DFT results

Within r2SCAN with HSE06 band edges, an oxygen monovacancy in TiAl2MgO6 (#146) (at (0.06, 0.7, 0.28) on the 9b Wyckoff position) (remark: further charges may be stable) is found to have an E(+2/+1) - E_VBM of 3.43 eV, an E_CBM - E(+2/+1) of 1.81 eV, an E(+1/0) - E_VBM of 4.01 eV and a donor ionization energy (+1/0) of 1.23 eV. Within HSE06, a tin monovacancy in Sn2HgMgP4 (#82) (Wyck. 2d, x/a = 0, y/b = 0.5, z/c = 0.75) is found to have an E(+2/0) - E_VBM of 0.38 eV and an E_CBM - E(+2/0) of 0.96 eV.